Simulation summary

Cs₃SiTe₃ [#12]
functional: DFT (r2SCAN)
unit cell volume: 1307 Å³
number of atoms in the cell: 28

beta-cristobalite-type GeO₂ [#122]
functional: DFT (r2SCAN)
conventional cell volume: 192.8 Å³
number of atoms in the cell: 12

IrGe₂ [#191]
functional: HISS+SOC
cell volume: 47.23 Å³
number of formula units Z: 1

NaCl-type LaTe
functional: DFT-PBEsol
cell volume V: 261.1 Å³
number of formula units Z: 4

CsRb₂KAu₄ [#123]
functional: DFT-PBE
unit cell volume: 364.7 Å³
number of formula units Z: 1

Al3TeS2 [Cm]
functional: HSEsol
unit cell volume (24 atoms): 611.0 Å³

GaAlAs2 [Cm]
functional: SevenNet-l3i5 (machine-learned potential)
unit cell volume: 570.8 Å³
number of formula units Z: 6

Y₃SbO₆ [#148]
functional: DFT (r2SCAN)
conventional cell volume (hexagonal axes, Z = 6): 912.0 Å³

ZrInSn₂ [#123]
functional: DFT (LDA)
conventional cell volume (Z = 1): 88.92 Å³

SrZn₂GaGe [#107]
functional: PBEsol+D3(BJ)
cell volume: 188.0 Å³
number of formula units Z: 2
volume per atom: 18.80 Å³

CsNi32Al22Te2 [P4/mmm]
functional: DFT (r2SCAN)
unit-cell volume (57 atoms): 728.5 Å³

Ca₂₁Bi₈Br₁₈ [#225]
functional: HSEsol
unit cell volume (Z = 4): 6450 Å³

C₁₃H₁₁Cl₂NO₄ [#2]
functional: r2SCAN+rVV10
volume of the unit cell (Z = 2): 631.8 Å³

In₂AlAs₃ [#156]
functional: SevenNet-0 (machine-learned potential)
cell volume (Z = 1): 165.3 Å³
volume per atom: 27.54 Å³

SrMo₆Te₈ [#148]
functional: r2SCAN+rVV10
volume of the conventional unit cell (hexagonal axes, Z = 3): 1149 Å³

ZnZrN [#129]
functional: DFT (r2SCAN)
volume of the unit cell (Z = 2): 78.36 Å³

Ra₃BaSi₂O₄ [#31]
functional: DFT (r2SCAN)
conventional cell volume: 482.8 Å³
number of formula units Z: 2

Te₂S₃ [#154]
functional: r2SCAN+rVV10
unit cell volume: 419.8 Å³
number of atoms in the cell: 15

Ca₂Zn₂In [#71]
functional: DFT (r2SCAN)
cell volume V: 241.7 Å³
number of formula units Z: 2

MnCoNi [P3m1]
functional: MACE-MPA-0 (machine-learned potential)
unit cell volume: 32.84 Å³
number of atoms in the cell: 3
volume per atom: 10.95 Å³

GaAlTe₂ [#187]
functional: DFT (LDA)
conventional cell volume: 232.8 Å³
number of formula units Z: 2

MoVS₂Se₂ [#187]
functional: rev-vdW-DF2
volume of the conventional unit cell: 112.1 Å³
number of formula units Z: 1
volume per atom: 18.68 Å³

CaZnOS [#186]
functional: hybrid DFT (HSE06)
conventional cell volume (8 atoms): 140.2 Å³

PtTe [#194]
functional: DFT-PBEsol
unit-cell volume (4 atoms): 85.55 Å³

La₂C₂N₄ClF [#6]
functional: optPBE-vdW
conventional cell volume (10 atoms): 155.4 Å³

PbC₂Si₅ [#8]
functional: r2SCAN+SOC
cell volume (16 atoms): 257.4 Å³

CaY₂V₂O₈ [#113]
functional: r2SCAN+U
conventional cell volume (Z = 2): 335.7 Å³

TaWAl₆ [#123]
functional: DFT-PBEsol
unit-cell volume: 122.1 Å³
number of atoms in the cell: 8

Zr₂TaSe₅Te [#8]
functional: rVV10
volume of the conventional unit cell (18 atoms): 465.5 Å³

RbLiWO4 [I-4]
functional: hybrid DFT (HSE06)
cell volume: 269.2 Å³
number of formula units Z: 2

MgPb [#12]
functional: EAM (force field)
unit-cell volume: 206.9 Å³
number of atoms in the cell: 8

ordered WTaS₁.₅Te₂.₅ [#156]
functional: rVV10
unit cell volume (12 atoms): 288.6 Å³